DFT results

P4O6 in P21/m / r2SCAN+rVV10 / total spin moment per formula unit 0.00 μB
Mn2Ni3Ge in P63/mmc / PBEsol (remark: other calculations of this phase find no net moment) / total spin moment per formula unit 8.26 μB
ZrTiRh2 in Fm-3m / r2SCAN / total spin moment per formula unit 0.00 μB
FeZr6Cl15 in Im-3m / r2SCAN+rVV10 / total spin moment per formula unit 1.00 μB